DFT results

When CaAg6Sn2 (P4/mmm) is calculated with r2SCAN+SOC, the cell volume is 192.6 Å³, the number of atoms in the cell is 9 and the volume per atom is 21.40 Å³.
We ran DFT (PBEsol) on Ga5N3As2 (R3m) and found that its unit cell volume (hexagonal axes) is 462.5 Å³, its number of formula units Z is 3 and its volume per atom is 15.42 Å³.
When Fe3NaO5 (Cmcm, #63) is calculated with r2SCAN+U, the unit cell volume (36 atoms) is 375.5 Å³ and the volume per atom is 10.43 Å³.
We ran r2SCAN meta-GGA on N3NiTi2V2 (P21/m, #11) and found that its volume of the conventional unit cell (Z = 10) is 798.4 Å³.
We ran r2SCAN+rVV10 on BaPdS2 (Cmcm, #63) and found that its cell volume V (16 atoms) is 405.3 Å³ and its volume per atom is 25.33 Å³.
When Br2ORb4 (I4/mmm, #139) is calculated with DFT (PBEsol), the volume of the unit cell (14 atoms) is 500.5 Å³.
We ran DFT (PBEsol) on ordered Ga0.25Al0.75N (Amm2, #38) and found that its volume of the conventional unit cell is 171.3 Å³, its number of atoms in the cell is 16 and its volume per atom is 10.70 Å³.
We ran PET-OMat-S (machine-learned potential) on Hg6S5Se (C222, #21) and found that its unit-cell volume is 662.5 Å³, its number of atoms in the cell is 24 and its volume per atom is 27.60 Å³.
When TaNb2Si3C6 (P3m1) is calculated with r2SCAN meta-GGA, the conventional cell volume (12 atoms) is 146.9 Å³ and the volume per atom is 12.24 Å³.
We ran DFT (PBEsol) on BiTi2 (I4/mmm, #139) and found that its unit cell volume is 237.0 Å³, its number of atoms in the cell is 12 and its volume per atom is 19.75 Å³.
We ran DFT (PBEsol) on Ca3GaO (Pm-3m, #221) and found that its cell volume V is 106.1 Å³, its number of atoms in the cell is 5 and its volume per atom is 21.22 Å³.
We ran r2SCAN+rVV10 on Ge11Hf2O30Pb2 (C2/m, #12) and found that its cell volume (Z = 2) is 915.3 Å³ and its volume per atom is 10.17 Å³.
We ran DFT (PBEsol) on KNaSe (F-43m, #216) and found that its unit cell volume is 379.9 Å³, its number of atoms in the cell is 12 and its volume per atom is 31.66 Å³.
We ran r2SCAN+U on oxyvanite (trivanadium pentoxide) and found that its conventional cell volume (Z = 4) is 328.0 Å³ and its volume per atom is 10.25 Å³.
We ran r2SCAN meta-GGA on HfO6SiSr2 (Fm-3m, #225) and found that its unit cell volume is 463.5 Å³ and its number of formula units Z is 4.
When ordered PbTe0.5S0.5 (P4/mmm, #123) is calculated with MACE-MPA-0 (machine-learned potential), the unit cell volume is 127.0 Å³ and the number of atoms in the cell is 4.
When O9P3RbZn (R32, #155) is calculated with r2SCAN meta-GGA, the cell volume (hexagonal axes) is 671.6 Å³ and the number of atoms in the cell is 42.
When Fe8Ge3O16 (Cm, #8) is calculated with r2SCAN+U, the conventional cell volume is 597.2 Å³ and the number of formula units Z is 2.
When Cl2Cr2O (Fddd, #70) is calculated with r2SCAN+U, the volume of the conventional unit cell is 755.2 Å³, the number of formula units Z is 8 and the volume per atom is 18.88 Å³.
When GeMnO6Sc2 (R3, #146) is calculated with r2SCAN meta-GGA, the cell volume V (hexagonal axes) is 332.2 Å³ and the number of atoms in the cell is 30.
We ran PET-MAD-S 1.6 (machine-learned potential) on CMo2N2Zr (P3m1, #156) and found that its unit cell volume (6 atoms) is 65.73 Å³.
When Cr3NbO24P6 (R3, #146) is calculated with r2SCAN+U, the unit-cell volume (hexagonal axes, 102 atoms) is 1302 Å³.
We ran r2SCAN meta-GGA on C2Nb4PSi (P-6m2, #187) and found that its unit cell volume (8 atoms) is 110.4 Å³.
When C2CoNi (Pm, #6) is calculated with DFT (PBEsol), the volume of the conventional unit cell (Z = 1) is 30.97 Å³.